DFT results

Task: estimate the PBEsol result for GaInZnMg₆ in P6̄2c.
Answer: cell volume V (18 atoms) 365.9 Å³

Task: estimate the r²SCAN result for IrBaF₆ in R3̄.
Answer: volume of the conventional unit cell (hexagonal axes, Z = 3) 343.4 Å³

Q: What does PBEsol give for SnGe₇ in R3?
A: The volume of the unit cell (hexagonal axes) is 528.4 Å³, the number of formula units Z is 3 and the volume per atom is 22.02 Å³.

Q: What does LDA give for Cd2Hg3STe4 in Cm?
A: The cell volume (20 atoms) is 634.4 Å³ and the volume per atom is 31.72 Å³.

Task: estimate the LDA result for IrAgS₂ in R3̄m.
Answer: unit cell volume (hexagonal axes, 12 atoms) 197.5 Å³

Q: What does r²SCAN give for YMo3O6 in P-1?
A: The unit cell volume (Z = 2) is 243.0 Å³.

Q: What does r²SCAN give for NbTi₂Si₂ in P4/mbm?
A: The conventional cell volume is 153.5 Å³ and the number of atoms in the cell is 10.

Q: What does r²SCAN give for BeCu₃LuS₄ in Cc?
A: The cell volume (Z = 4) is 617.0 Å³ and the volume per atom is 17.14 Å³.

Q: What does r²SCAN give for Ti₈Hg₄Mg₈O₁₁ in P3̄m1?
A: The unit cell volume is 381.0 Å³ and the number of atoms in the cell is 31.

Q: What does PET-OMat-S (machine-learned potential) give for Fe₄Pd₃Pt in I4/mmm?
A: The unit-cell volume (16 atoms) is 208.1 Å³.

Task: estimate the PET-MAD-S 1.6 (machine-learned potential) result for BeCd4Zn3Te8 in Pm.
Answer: unit cell volume (Z = 1) 493.9 Å³ and volume per atom 30.87 Å³

Task: estimate the PET-OMAD-S (machine-learned potential) result for RuHfSi in Pnma.
Answer: cell volume (12 atoms) 185.6 Å³ and volume per atom 15.47 Å³

Task: estimate the r²SCAN+rVV10 result for Er₅CsS₈ in C2/m.
Answer: unit cell volume 728.3 Å³, number of atoms in the cell 28 and volume per atom 26.01 Å³

Task: estimate the HSE06 result for Ga₃As₂Sb in Cmc2₁.
Answer: unit cell volume (Z = 4) 596.3 Å³

Q: What does r²SCAN give for MnTlAs in P4/nmm?
A: The unit cell volume (Z = 2) is 147.2 Å³ and the volume per atom is 24.54 Å³.

Q: What does SevenNet-l3i5 (machine-learned potential) give for Ni₃Co in Pmmn?
A: The conventional cell volume (8 atoms) is 86.86 Å³ and the volume per atom is 10.86 Å³.